[PET-OMAD-S (machine-learned potential)] tetragonal ordered Mg0.5Cd0.5S (P-4m2), +2% biaxial strain in the (001) plane: mean lattice thermal conductivity at 300 K = 10.40 W/(m K), lattice thermal conductivity across the c axis at 300 K = 11.63 W/(m K), lattice thermal conductivity along the c axis at 300 K = 7.944 W/(m K), mean lattice thermal conductivity at 300 K with a single isotope of each element = 10.72 W/(m K)
[PET-MAD-S 1.6 (machine-learned potential)] trigonal AlBPSb (P3m1), at 12 GPa: mean lattice thermal conductivity at 300 K = 91.90 W/(m K), lattice thermal conductivity across the c axis at 300 K = 106.3 W/(m K), lattice thermal conductivity along the c axis at 300 K = 63.05 W/(m K), mean lattice thermal conductivity at 300 K with a single isotope of each element = 95.86 W/(m K)
[PET-MAD-S 1.6 (machine-learned potential)] cubic zinc sulfide: mean lattice thermal conductivity at 300 K = 46.06 W/(m K), mean lattice thermal conductivity at 300 K with a single isotope of each element = 53.53 W/(m K) [expt.: thermal conductivity 0.27 W/(cm K), or 27 W/(m K) (cubic, 300 K)]
[PET-MAD-S 1.6 (machine-learned potential)] Cd2MgS2Se (I-4m2): mean lattice thermal conductivity at 300 K = 7.295 W/(m K), lattice thermal conductivity across the c axis at 300 K = 7.939 W/(m K), mean lattice thermal conductivity at 300 K with a single isotope of each element = 7.494 W/(m K)
[PET-MAD-S 1.6 (machine-learned potential)] alpha-quartz SiO2 (P3121), +3.6% uniaxial strain along [0001]: mean lattice thermal conductivity at 300 K = 5.497 W/(m K), lattice thermal conductivity across the c axis at 300 K = 4.273 W/(m K), lattice thermal conductivity along the c axis at 300 K = 7.945 W/(m K), mean lattice thermal conductivity at 300 K with a single isotope of each element = 5.509 W/(m K) [expt.: unstrained SiO2 (low quartz, P3121): thermal conductivity 6 W/(m K) (single crystal, in the basal plane, 298 K); unstrained SiO2 (quartz, P3121): thermal conductivity 7.5 W/(m K) (298 K, approximate); unstrained SiO2 (α-quartz, P3121): thermal conductivity 12 W/(m K) (along c, 273 K)]
[PET-OMat-S (machine-learned potential)] MgZn2S3 (I-4m2): mean lattice thermal conductivity at 300 K = 14.49 W/(m K), lattice thermal conductivity across the c axis at 300 K = 15.73 W/(m K), mean lattice thermal conductivity at 300 K with a single isotope of each element = 14.99 W/(m K)
[PET-MAD-S 1.6 (machine-learned potential)] MgHgSe2 (P3m1): mean lattice thermal conductivity at 300 K = 2.144 W/(m K), lattice thermal conductivity across the c axis at 300 K = 2.460 W/(m K), lattice thermal conductivity along the c axis at 300 K = 1.514 W/(m K), mean lattice thermal conductivity at 300 K with a single isotope of each element = 2.177 W/(m K)
[PET-OMAD-S (machine-learned potential)] loellingite iron diarsenide, at 20 GPa: mean lattice thermal conductivity at 300 K = 64.28 W/(m K), mean lattice thermal conductivity at 300 K with a single isotope of each element = 64.73 W/(m K)